| crystal | symmetry | case | method | remark | result |
|---|---|---|---|---|---|
| tetragonal Al2MoO6 | P42/mnm | O vacancy, site 8j at 0.3 0.3 0.33 | r²SCAN with HSE06 band edges | further charges may be stable | ε(2+/+) − E_v 1.77 eV; E_c − ε(2+/+) 0.44 eV |
| monoclinic Ti2Pt2SnSi | Pm | As substituting for Si, site 1b at 0.62 0.5 0.37 | r²SCAN with HSE06 band edges | further charges may be stable | ε(+/0) − E_v 1.42 eV; E_c − ε(+/0) 0.02 eV |
| cubic perovskite SrTiO3 | - | Hf substituting for Sr | r²SCAN with HSE06 band edges | further charges may be stable; The perfect crystal gains by a distortion that a defect or a carrier set off in another calculation, so it is probably unstable at 0 K, and these numbers are for the undistorted form | ε(2+/+) − E_v 3.33 eV; E_c − ε(2+/+) 0.00 eV; ε(+/0) − E_v 3.34 eV; E_c − ε(+/0) 0.00 eV |
| cubic Li2PtH6 | Fm-3m | Pt self-interstitial | HSE06 | further charges may be stable | ε(4+/3+) − E_v 1.42 eV; E_c − ε(4+/3+) 2.48 eV; ε(3+/2+) − E_v 1.54 eV; E_c − ε(3+/2+) 2.36 eV; ε(2+/+) − E_v 1.95 eV; E_c − ε(2+/+) 1.94 eV |
| orthorhombic MgTa2O6 | Pbcn | Ti substituting for Ta | HSE06 | - | ε(0/-) − E_v 1.13 eV; E_c − ε(0/-) 4.63 eV; ε(-/2-) − E_v 5.14 eV; E_c − ε(-/2-) 0.62 eV |
| AgP15 | P-1 | S on P's site, site 2i at 0.37 0.55 0.63 | r²SCAN+rVV10 with HSE06 band edges | further charges may be stable | ε(+/-) − E_v 1.18 eV; E_c − ε(+/-) 0.46 eV |
| Cd2SeS | P-4m2 | Se vacancy | HSE06 | further charges may be stable | ε(2+/0) − E_v 1.17 eV; E_c − ε(2+/0) 0.59 eV |
| La3Ga5SnO14 | P321 | Zr on La's site | HSE06 | By its imaginary polar vibration the perfect crystal would distort at 0 K, and these numbers are for the undistorted form | ε(2+/+) − E_v 0.80 eV; E_c − ε(2+/+) 4.37 eV; ε(+/-) − E_v 4.32 eV; E_c − ε(+/-) 0.86 eV |
| Ag2HgSnTe3S | Cm | Sn vacancy | r²SCAN+rVV10 with HSE06 band edges | - | ε(2+/+) − E_v 0.32 eV; E_c − ε(2+/+) 0.24 eV; ε(+/0) − E_v 0.32 eV; E_c − ε(+/0) 0.23 eV |
| chalcopyrite InGaAs2 | - | H in an interstitial position | r²SCAN+rVV10 with HSE06 band edges | further charges may be stable | ε(+/-) − E_v 0.80 eV; E_c − ε(+/-) 0.06 eV |
| orthorhombic La2TiO5 | - | Nb substituting for Ti | HSE06 | - | ε(+/0) − E_v 4.22 eV; E_c − ε(+/0) 0.91 eV; ε(0/-) − E_v 4.72 eV |
| hexagonal Al5C3N | P63/mmc | N antisite on the Al site, site 4f at 1/3 2/3 0.05 | HSE06 | further charges may be stable | ε(0/4-) − E_v 1.58 eV; E_c − ε(0/4-) 0.73 eV |